| Crystal | Space group | Theory | Result |
|---|---|---|---|
| Sc2Br2Cl | C2/m | r2SCAN+rVV10 | number of 3d electrons per scandium atom in filled states 1.7; occupied Sc 3d band center relative to the valence band maximum -2.05 eV; number of 4p electrons per bromine atom in filled states 5.4; occupied Br 4p band center relative to the valence band maximum -4.55 eV; number of 3p electrons per chlorine atom in filled states 5.4; occupied Cl 3p band center relative to the valence band maximum -5.80 eV |
| Mg2NiZn | Imm2 | r2SCAN | number of 3d electrons per nickel atom in filled states 9.1; EF-referenced center of mass of the occupied Ni 3d partial DOS -1.63 eV; number of 3d electrons per zinc atom in filled states 10; EF-referenced center of mass of the occupied Zn 3d partial DOS -7.57 eV |
| Sr2PuRuO6 | P21/c | r2SCAN+U | number of 6d electrons per plutonium atom in filled states 1.6; occupied Pu 6d band center relative to the valence band maximum -4.55 eV; number of 5f electrons per plutonium atom in filled states 4.9; occupied Pu 5f band center relative to the valence band maximum -2.06 eV; number of 4d electrons per ruthenium atom in filled states 5.9; occupied Ru 4d band center relative to the valence band maximum -3.76 eV |
| LaNi2Zn | R-3m | r2SCAN | number of 5d electrons per lanthanum atom in filled states 2.5; EF-referenced center of mass of the occupied La 5d partial DOS -2.41 eV; number of 4f electrons per lanthanum atom in filled states 0.2; EF-referenced center of mass of the occupied La 4f partial DOS -1.81 eV; number of 3d electrons per nickel atom in filled states 8.9; EF-referenced center of mass of the occupied Ni 3d partial DOS -1.84 eV |
| Sr2Pt2Cu | Immm | r2SCAN | number of 5d electrons per platinum atom in filled states 9.4; EF-referenced center of mass of the occupied Pt 5d partial DOS -2.99 eV; number of 3d electrons per copper atom in filled states 9.8; EF-referenced center of mass of the occupied Cu 3d partial DOS -2.60 eV |
| NbCr2Ni9 | P4/mmm | r2SCAN | number of 4d electrons per niobium atom in filled states 4.4; EF-referenced center of mass of the occupied Nb 4d partial DOS -3.71 eV; number of 3d electrons per chromium atom in filled states 5.1; EF-referenced center of mass of the occupied Cr 3d partial DOS -2.30 eV; number of 3d electrons per nickel atom in filled states 8.8; EF-referenced center of mass of the occupied Ni 3d partial DOS -2.22 eV |
| Pd4Se | P-421c | r2SCAN | number of 4d electrons per palladium atom in filled states 9.3; EF-referenced center of mass of the occupied Pd 4d partial DOS -2.53 eV; number of 4p electrons per selenium atom in filled states 4.1; EF-referenced center of mass of the occupied Se 4p partial DOS -6.03 eV |
| beta-ZrNI | - | r2SCAN+rVV10 | number of 4d electrons per zirconium atom in filled states 2.1; occupied Zr 4d band center relative to the valence band maximum -3.63 eV; number of 2p electrons per nitrogen atom in filled states 4.1; occupied N 2p band center relative to the valence band maximum -3.35 eV; number of 5p electrons per iodine atom in filled states 5.2; occupied I 5p band center relative to the valence band maximum -2.56 eV |
| Nb2Ir2InSb | I-42d | r2SCAN | number of 4d electrons per niobium atom in filled states 4.1; occupied Nb 4d band center relative to the valence band maximum -2.37 eV; number of 5d electrons per iridium atom in filled states 8.0; occupied Ir 5d band center relative to the valence band maximum -3.23 eV; number of 5s electrons per indium atom in filled states 1.1; occupied In 5s band center relative to the valence band maximum -6.12 eV |
| Nb5GaAs2 | I4/mcm | r2SCAN | number of 4s electrons per arsenic atom in filled states 1.4; EF-referenced center of mass of the occupied As 4s partial DOS -12.44 eV; number of 4p electrons per arsenic atom in filled states 3.5; EF-referenced center of mass of the occupied As 4p partial DOS -4.74 eV |
| Rb2PdPu3O12 | R-3 | r2SCAN+U | number of 4p electrons per rubidium atom in filled states 6.0; occupied Rb 4p band center relative to the valence band maximum -10.01 eV; number of 4d electrons per palladium atom in filled states 7.7; occupied Pd 4d band center relative to the valence band maximum -3.75 eV; number of 6d electrons per plutonium atom in filled states 1.6; occupied Pu 6d band center relative to the valence band maximum -3.74 eV |
| Y3Co2Ga | P4/mmm | r2SCAN | number of 4d electrons per yttrium atom in filled states 2.2; EF-referenced center of mass of the occupied Y 4d partial DOS -1.78 eV; number of 3d electrons per cobalt atom in filled states 7.8; EF-referenced center of mass of the occupied Co 3d partial DOS -1.79 eV; number of 4s electrons per gallium atom in filled states 1.2; EF-referenced center of mass of the occupied Ga 4s partial DOS -6.25 eV |
| Ba5Sb2AsO | Cmc21 | r2SCAN+rVV10 | number of 4s electrons per arsenic atom in filled states 1.8; occupied As 4s band center relative to the valence band maximum -9.58 eV; number of 4p electrons per arsenic atom in filled states 4.6; occupied As 4p band center relative to the valence band maximum -1.48 eV; number of 2p electrons per oxygen atom in filled states 5.3; occupied O 2p band center relative to the valence band maximum -2.96 eV |
| CrCo6Ga5 | Cmmm | r2SCAN | number of 4p electrons per gallium atom in filled states 2.4; EF-referenced center of mass of the occupied Ga 4p partial DOS -4.38 eV |
| C4H10N8O8 | P21/c | r2SCAN+rVV10 | number of 2p electrons per carbon atom in filled states 2.8; occupied C 2p band center relative to the valence band maximum -5.30 eV; number of 1s electrons per hydrogen atom in filled states 0.6; occupied H 1s band center relative to the valence band maximum -6.20 eV; number of 2p electrons per oxygen atom in filled states 4.4; occupied O 2p band center relative to the valence band maximum -3.01 eV |
| La6Mg23Sb | Fm-3m | r2SCAN | number of 5p electrons per antimony atom in filled states 3.6; EF-referenced center of mass of the occupied Sb 5p partial DOS -2.29 eV |
| K3YAc2S6 | C2/m | r2SCAN+rVV10 | number of 3p electrons per potassium atom in filled states 6.0; occupied K 3p band center relative to the valence band maximum -12.43 eV; number of 4d electrons per yttrium atom in filled states 1.7; number of 6d electrons per actinium atom in filled states 1.8; number of 5f electrons per actinium atom in filled states 0.5; occupied Ac 5f band center relative to the valence band maximum -1.76 eV |
| KYF4 | P31 | r2SCAN | number of 3p electrons per potassium atom in filled states 6.0; occupied K 3p band center relative to the valence band maximum -8.94 eV; number of 4d electrons per yttrium atom in filled states 1.0; occupied Y 4d band center relative to the valence band maximum -1.85 eV; number of 2p electrons per fluorine atom in filled states 5.6; occupied F 2p band center relative to the valence band maximum -1.04 eV |
| LaCu2GeSi | I4mm | r2SCAN | number of 4s electrons per germanium atom in filled states 1.4; EF-referenced center of mass of the occupied Ge 4s partial DOS -8.92 eV; number of 4p electrons per germanium atom in filled states 3.2; EF-referenced center of mass of the occupied Ge 4p partial DOS -3.10 eV; number of 3p electrons per silicon atom in filled states 3.1; EF-referenced center of mass of the occupied Si 3p partial DOS -3.23 eV |
| Mn3Ga2O8 | C2/m | r2SCAN+U | number of 3d electrons per manganese atom in filled states 4.9; occupied Mn 3d band center relative to the valence band maximum -3.93 eV; number of 4s electrons per gallium atom in filled states 0.5; occupied Ga 4s band center relative to the valence band maximum -6.58 eV; number of 4p electrons per gallium atom in filled states 0.7; occupied Ga 4p band center relative to the valence band maximum -4.56 eV |
| Pd8PtSb2 | C2/m | r2SCAN | number of 5p electrons per antimony atom in filled states 3.1; EF-referenced center of mass of the occupied Sb 5p partial DOS -4.72 eV |
| CsYbCoS3 | Cmcm | r2SCAN+rVV10 | number of 5p electrons per cesium atom in filled states 6.0; EF-referenced center of mass of the occupied Cs 5p partial DOS -8.17 eV; number of 5d electrons per ytterbium atom in filled states 2.1; number of 4f electrons per ytterbium atom in filled states 13.3; EF-referenced center of mass of the occupied Yb 4f partial DOS -1.53 eV; number of 3d electrons per cobalt atom in filled states 7.4 |
| Mg5PdSn | P4/mmm | r2SCAN | number of 4d electrons per palladium atom in filled states 9.7; EF-referenced center of mass of the occupied Pd 4d partial DOS -3.02 eV; number of 5s electrons per tin atom in filled states 1.8; EF-referenced center of mass of the occupied Sn 5s partial DOS -7.67 eV; number of 5p electrons per tin atom in filled states 4.5; EF-referenced center of mass of the occupied Sn 5p partial DOS -2.51 eV |
| C10H12ClNO3S | P-1 | r2SCAN+rVV10 | number of 2p electrons per nitrogen atom in filled states 4.0; occupied N 2p band center relative to the valence band maximum -5.41 eV; number of 3p electrons per sulfur atom in filled states 1.6; occupied S 3p band center relative to the valence band maximum -7.43 eV; number of 3p electrons per chlorine atom in filled states 5.0; occupied Cl 3p band center relative to the valence band maximum -2.71 eV |
| Y12Co6Pd | Im-3 | r2SCAN | number of 4d electrons per yttrium atom in filled states 2.1; EF-referenced center of mass of the occupied Y 4d partial DOS -1.55 eV; number of 3d electrons per cobalt atom in filled states 8.0; EF-referenced center of mass of the occupied Co 3d partial DOS -1.79 eV; number of 4d electrons per palladium atom in filled states 9.4; EF-referenced center of mass of the occupied Pd 4d partial DOS -2.70 eV |
| LaCo5Ga7 | Imm2 | r2SCAN | number of 4s electrons per gallium atom in filled states 1.1; EF-referenced center of mass of the occupied Ga 4s partial DOS -6.90 eV; number of 4p electrons per gallium atom in filled states 2.3; EF-referenced center of mass of the occupied Ga 4p partial DOS -4.15 eV |
| BaPd2Al | Pmmn | r2SCAN | number of 5p electrons per barium atom in filled states 6.0; EF-referenced center of mass of the occupied Ba 5p partial DOS -13.88 eV; number of 4d electrons per palladium atom in filled states 9.5; EF-referenced center of mass of the occupied Pd 4d partial DOS -3.17 eV; number of 3p electrons per aluminum atom in filled states 2.3; EF-referenced center of mass of the occupied Al 3p partial DOS -2.69 eV |
| La8IrPd2 | C2/m | r2SCAN | number of 4d electrons per palladium atom in filled states 9.2; EF-referenced center of mass of the occupied Pd 4d partial DOS -3.47 eV |
| Y3Mg3AgZn2 | P-62m | r2SCAN | number of 4d electrons per yttrium atom in filled states 2.5; EF-referenced center of mass of the occupied Y 4d partial DOS -1.35 eV; number of 4d electrons per silver atom in filled states 9.8; EF-referenced center of mass of the occupied Ag 4d partial DOS -5.36 eV; number of 3d electrons per zinc atom in filled states 9.9; EF-referenced center of mass of the occupied Zn 3d partial DOS -7.07 eV |
| K3LiCu2F9 | P-3m1 | r2SCAN | number of 3p electrons per potassium atom in filled states 6.0; occupied K 3p band center relative to the valence band maximum -11.08 eV; number of 3d electrons per copper atom in filled states 8.9; occupied Cu 3d band center relative to the valence band maximum -3.39 eV; number of 2p electrons per fluorine atom in filled states 5.7; occupied F 2p band center relative to the valence band maximum -3.35 eV |
| ScFe2B2 | I4/mmm | r2SCAN | number of 3d electrons per scandium atom in filled states 1.9; EF-referenced center of mass of the occupied Sc 3d partial DOS -2.87 eV; number of 3d electrons per iron atom in filled states 6.7; EF-referenced center of mass of the occupied Fe 3d partial DOS -2.67 eV; number of 2p electrons per boron atom in filled states 2.7; EF-referenced center of mass of the occupied B 2p partial DOS -3.57 eV |
| ScRu2SiC | Cmcm | r2SCAN | number of 2p electrons per carbon atom in filled states 3.1; EF-referenced center of mass of the occupied C 2p partial DOS -4.56 eV |